First-principles data

Crystal	Space group	System	Method	Remark	Result
BaSnNbN3	Cc, #9	-	DFT-r2SCAN	-	net magnetic moment μ 0.00 μB per atom
monoclinic BaBiO3	C2/m, #12	under uniaxial strain of +4.5% in the [001] direction, other dimensions fixed	DFT-r2SCAN	-	E_strain 19.87 meV per atom; axial stress under uniaxial loading (tensile positive) 8.559 GPa
Sr2GaGeP	P21/m, #11	n-type carriers	r2SCAN with spin–orbit coupling	The undoped crystal's own electrons and holes change the coefficient by 10 μV/K or more up to 10¹⁹ per cm³ at 300 K, up to 10²⁰ at 600 K and up to 10²⁰ at 900 K, and the second set's often at heavier doping and lower temperature too. Those values, of which some even have their sign reversed, hang on the gap, and on giving electrons and holes the same relaxation time. r2SCAN usually makes a gap too narrow. HSE06 gives these bands a gap of 0.39 eV	maximum PF/τ at room temperature 16 ×10¹⁰ W/(m K² s); maximum PF/τ at 600 K 32 ×10¹⁰ W/(m K² s); maximum PF/τ at 900 K 41 ×10¹⁰ W/(m K² s)
Ca2NbMoO6	C2/m	-	DFT-HSE06	-	theoretical band gap E_g 1.85 eV
Nb10SnPb	C2/m, #12	-0.75% axial strain in the [100] direction	BEEF-vdW	-	volume per atom 18.9 Å^3/atom
ordered Mg0.25Cd0.75S	P3m1, #156	-	DFT-PBEsol	-	lowest Γ-point phonon frequency excluding acoustic modes (imaginary reported as negative) 34.53 cm⁻¹
PbUF6	Cmme	-	r2SCAN+U	-	hull distance 0.0 meV per atom; ρ 7.22 g/cm3
Fe4Ti3Si	Im-3m, #229	5 GPa	DFT-r2SCAN	-	lattice parameter along the a axis 5.721 Å; ρ 7.007 g/cm3; ⟨d_NN⟩ 2.477 Å; minimum first-shell coordination distance d_min of Ti 2.477 Å; distance from titanium to the furthest atom in its first coordination sphere 2.477 Å; volumetric strain -2.124 %
Sr2PtGe	P21/m, #11	-	DFT-HSE06	-	theoretical band gap E_g 0.00 eV
ordered In0.5Ga2.5BSb4	R3m, #160	-1% axial strain in the [11-20] direction	DFT-HSE06	-	volume per atom 26.7 Å^3/atom
chalcopyrite CuGaTe2	-	H_i center, at the allowed chemical potentials that minimize its formation energy	r2SCAN+rVV10 with HSE06 band edges	-	ΔE_f(q = +1) with the Fermi energy at the VBM 1.54 eV; ΔE_f(q = 0) with the Fermi energy at the VBM 2.28 eV; ΔE_f(q = -1) with the Fermi energy at the VBM 2.62 eV; ΔE_f(q = -2) with the Fermi energy at the VBM 4.43 eV
Ta5CrFe4	P4/mmm, #123	-	DFT-r2SCAN	-	ΔH_f -0.03 eV atom⁻¹
LiCdNp2O8	C2/m	-	DFT-HSE06	-	theoretical band gap E_g 2.31 eV
SrGa2Sb2	R-3m, #166	-	r2SCAN+rVV10	-	volume per atom 29.1 Å^3/atom
Sc6IrAs2	P-62m, #189	-	DFT-r2SCAN	-	As 4p orbital occupancy per atom 4.1; mean energy of the filled arsenic 4p states measured from the Fermi level -3.66 eV
Tl2CaO2	R-3m, #166	300 K	r2SCAN+rVV10	-	third- to second-order force ratio F_3/F_2 in percent at classical thermal displacements 22; percentage contribution of four-phonon processes to the scattering of heat-carrying phonons 14; percent of lattice heat conduction due to interband phonon tunneling 4
LaCoSi3	I4mm, #107	-	TASK	-	average DOS within approximately ±0.4 eV of the Fermi level 0.320 states/eV per atom
Fe13Ir3(112) surface	P4/mmm, #123	-	DFT-r2SCAN	-	surface energy per unit area 2.68 J/m2
LaSc0.75Pd0.25O3	Pnma	random alloy	DFT-r2SCAN	-	mixing enthalpy 12.1 meV per atom; regular solution parameter Ω 0.322 eV per shared site; total spin moment per atom 0.02 μB per atom; ρ 6.19 g/cm3; departure of the cell volume from Vegard's law (positive if larger) 0.1 %
AgCuAsO4	I-4, #82	-	DFT-r2SCAN	-	net magnetic moment μ 0.00 μB per atom
C6H16Cl4CoN2	C2/c, #15	-	r2SCAN+rVV10	-	theoretical band gap E_g 2.22 eV
tetragonal GeO2 (110) with an Ag (110) overlayer, lattice match 2	-	-	r2SCAN+rVV10	-	shortest distance across the interface 2.23 Å; interface dipole Δ -1.51 eV
V2IrPd5	Amm2, #38	-	DFT-r2SCAN	-	plasma frequency 3.14 eV; root-mean-square Fermi velocity 2.76 ×10⁵ m/s; ρ_0λ product 15.2 ×10⁻¹⁶ Ω m²; min. plasma freq. 2.21 eV; maximum Drude plasma frequency 3.69 eV; best-axis ρλ 11.0 ×10⁻¹⁶ Ω m²
PdGeS3	C2/m, #12	Pd_Ge center	r2SCAN+rVV10 with HSE06 band edges	-	zero-phonon energy for hole capture at a centre of charge -1 1.13 eV; relaxation energy E_rel (hole capture, initial charge -1) 0.20 eV; average phonon energy for hole capture in charge state -1 26 meV; lower limit of the Huang-Rhys parameter for hole capture at q = -1 7.6; classical barrier ΔE_b for non-radiative hole capture in the -1 charge state 1.11 eV; emission maximum assuming radiative hole capture by a center of charge -1 0.94 eV